{"compound": "Rb4Tc6S13", "space_group": "#15", "method": "DFT-HSE06", "computed energy gap [eV]": 1.7}
{"compound": "RbAg3S2", "space_group": "#12", "method": "DFT-r2SCAN", "ε(0)": 13}
{"compound": "CdSn3Te4", "space_group": "P4/mmm", "system": "(110) surface, 9.3 Å film", "method": "DFT-HSE06", "surface ionisation energy [eV]": 4.4}
{"compound": "LuTiO3Cl", "space_group": "#12", "system": "for T = 300 K", "method": "DFT-r2SCAN", "lattice thermal conductivity along the a axis within a single 100 nm grain [W/(m·K)]": 2.6, "lattice contribution to the thermal conductivity along b within one grain of size 100 nm [W/(m·K)]": 4.5, "κ_L along c in a single 100 nm grain [W/(m·K)]": 1.6}